{"compound": "NaLi5S3", "space_group": "Imm2", "method": "r2SCAN+rVV10", "unit cell volume (Z = 2) [Å³]": 299.0}
{"compound": "BaHgO2", "space_group": "P63/mmc", "method": "r2SCANh", "unit cell volume (8 atoms) [Å³]": 183.6}
{"compound": "zirconium boride ZrB", "space_group": "Cmcm", "method": "PBEsol", "unit cell volume (8 atoms) [Å³]": 105.4, "volume per atom [Å³]": 13.17}
{"compound": "In-Au-Ni-Sn compound InAuNiSn", "space_group": "P3m1", "method": "PBE", "unit cell volume [Å³]": 81.03, "number of atoms in the cell": 4}
{"compound": "Fe-Co-Pt compound FeCoPt₂", "space_group": "Fm3̄m", "method": "PBE", "remark": "not the ground state", "unit cell volume [Å³]": 224.1, "number of atoms in the cell": 16}
{"compound": "potassium lanthanum iron chloride KLaFeCl₆", "space_group": "P312", "method": "PBEsol", "unit cell volume [Å³]": 269.4, "number of atoms in the cell": 9, "volume per atom [Å³]": 29.93}
{"compound": "hafnium tin carbide Hf₃SnC₄", "space_group": "Pm", "method": "PET-OMat-S (machine-learned potential)", "unit cell volume (8 atoms) [Å³]": 113.0, "volume per atom [Å³]": 14.13}
{"compound": "zirconium copper silicide ZrCu₂Si₂", "space_group": "Fmmm", "method": "PBEsol", "remark": "doubtful: it relaxed to a cell whose proportions differ from the given one's by over 8%", "unit cell volume (20 atoms) [Å³]": 281.4}